LaYRuPd [F4̄3m]; r²SCAN; energy above the convex hull 115 meV/atom; cohesive energy per atom 5.11 eV per atom; total density of states (TDOS) at EF 0.57 per eV per atom; bare Sommerfeld coefficient 5.40 mJ/(mol K²); mass density 8.24 g cm⁻³
Ge₃TiO₈ [Pmmm]; GGA-PBEsol; frequency of the lowest Γ-point optical mode (negative values denote imaginary frequencies) 114.5 1/cm; directionally averaged linear coefficient of thermal expansion (CTE) at 300 K 5.663 ×10⁻⁶ K⁻¹; Grüneisen parameter at 300 K 1.233; heat capacity at constant pressure (300 K) 214.1 J/(mol K); absolute entropy at 298.15 K 179.4 J/(mol K)
Ti₂CO [R3m]; PBEsol+DMFT; γ 2.576 mJ/(mol K²)
CoRuGa₂ [P4/mmm]; r²SCAN; energy above the convex hull 74 meV/atom; cohesive energy per atom 4.43 eV per atom; total density of states (TDOS) at EF 0.43 per eV per atom; bare Sommerfeld coefficient 4.08 mJ/(mol K²); mass density 9.81 g cm⁻³